First-principles data

hybrid DFT (HSE06) predicts that S on As's site in AgIn2AsS2 (I-4m2) has an ε(0/+) − E_v of 0.80 eV and an E_c − ε(0/+) of 0.00 eV.

r²SCAN+rVV10 with HSE06 band edges predicts that a fluorine self-interstitial (F_i) in CaSn2F6 (P-1, No. 2) has an ε(−/+) − E_v of 1.94 eV and an E_c − ε(−/+) of 2.36 eV.